With r2SCAN+rVV10, we obtain for Cu2HgSnTe3Se in #8 a C11 of 85.3 GPa, a C12 of 29.7 GPa, a C13 of 46.6 GPa, a C22 of 87.6 GPa, a C23 of 46.1 GPa and a C33 of 71.2 GPa.
With r2SCAN+D3(BJ), we obtain for TiPt2Se4Te2 in P-3m1 (-1% uniaxial strain along [11-20]) a lattice parameter a of 3.788 Å, a unit-cell parameter c of 16.68 Å, a density of 8.135 g/cm³, an average distance from each atom to its closest neighbor of 2.580 Å, a minimum distance from Pt to its nearest neighbors of 2.541 Å and a d_max from Pt to its first coordination shell of 2.627 Å.